At the DFT-PBEsol level, TaNb7 (space group P4/mmm) shows a cell volume of 140.3 Å³ and a number of formula units Z of 1. At the PBE+U level, orthorhombic CrMgLi2F7 (space group Ima2, #46) shows a unit cell volume of 535.5 Å³, a number of formula units Z of 4 and a volume per atom of 12.17 Å³. At the r2SCAN+rVV10 level, tetragonal BiCa5Sb2 (space group I4/mcm, #140) shows a volume of the conventional unit cell (Z = 4) of 981.8 Å³. At the vdW-DF-cx level, FeNdO3 perovskite shows a volume of the conventional unit cell (20 atoms) of 234.4 Å³. At the DFT-PBEsol level, hexagonal Zr6GeBi2 (space group P-62m, #189) shows a unit-cell volume of 198.2 Å³, a number of formula units Z of 1 and a volume per atom of 22.02 Å³. According to r2SCAN+rVV10, MgHgTeSe (space group R3m) has a volume of the unit cell (hexagonal axes, 12 atoms) of 365.8 Å³. At the DFT-r2SCAN level, trigonal Mo3BN5 (space group P-3, #147) shows a unit cell volume (Z = 8) of 829.4 Å³. According to DFT-r2SCAN, α-GaN has a conventional cell volume of 45.48 Å³ and a number of formula units Z of 2. According to r2SCAN+D3(BJ), trigonal Sn3HfS3Se5 (space group P3m1, #156) has a unit cell volume (12 atoms) of 298.2 Å³ and a volume per atom of 24.85 Å³. At the RPBE level, cubic perovskite SnPbO3 (space group Pm-3m, #221) shows a unit-cell volume (5 atoms) of 73.76 Å³ and a volume per atom of 14.75 Å³. According to PET-OMAD-S (machine-learned potential), TaZr3 (space group Pmm2) has a volume of the conventional unit cell of 83.53 Å³ and a number of formula units Z of 1. According to r2SCAN+SOC, hexagonal Ga2Rh3Ba (space group P6/mmm, #191) has a unit cell volume (6 atoms) of 109.9 Å³ and a volume per atom of 18.32 Å³. According to DFT (LDA), cubic CaSiO3 perovskite (space group Pm-3m, #221) has a unit cell volume (Z = 1) of 43.96 Å³. At the PET-OMat-S+D3(BJ) (machine-learned potential) level, tetragonal LiNaCs2Te2 (space group P-4m2, #115) shows a unit-cell volume of 219.7 Å³ and a number of formula units Z of 1. At the SevenNet-0 (machine-learned potential) level, Zr2MoN3 (space group P-3m1) shows a unit cell volume of 69.21 Å³ and a number of formula units Z of 1. According to DFT-PBEsol, orthorhombic Zr3CN2 (space group Immm, #71) has a cell volume of 144.7 Å³ and a number of formula units Z of 2.